Within DFT-HSE06, LiAgCrO4 (I-4) (+3.6% uniaxial strain along [001], other dimensions held) is found to have a calculated band gap E_g of 3.33 eV.
Within r2SCAN+U, monoclinic Li2FeF5 (C2/c, no. 15) is found to have a one-dimensional rms displacement of Li atoms at 0 K of 0.091 Å, a one-dimensional rms displacement of Fe atoms at 0 K of 0.042 Å and a one-dimensional rms displacement of F atoms at 0 K of 0.064 Å.
A (110) slab of cubic Ir2MnGa (Fm-3m, no. 225) (outermost layer Ir2MnGa, subsurface Ir2MnGa) was studied in DFT-r2SCAN, where its surface energy per unit area equals 1.98 J m-2.
tetragonal IrTaO4 (I41md, no. 109) was studied in DFT-r2SCAN, where its averaged LO-phonon energy E_LO equals 50 meV.
cubic LiZrRhGe (F-43m, no. 216) was studied in PET-OMAD-S (machine-learned potential), where its cell volume per atom equals 14.8 Å^3/atom.
tetragonal CaAuAl (P4/nmm, no. 129) was studied in DFT-r2SCAN, where its ΔH_f equals -0.71 eV per atom.
cubic LaTl7 (Fm-3m, no. 225) was studied in DFT-r2SCAN, where its cell volume per atom equals 29.4 Å^3/atom.
Within DFT-r2SCAN, monoclinic CaMg9Al3 (C2/m, no. 12) is found to have a shear modulus of 27.1 GPa, an elastic modulus (E) of 67.8 GPa, a Poisson ratio of 0.25, a ρ of 1.96 g/cc, an inverse volume compressibility of 45.0 GPa and a universal anisotropy index A^U of 0.07.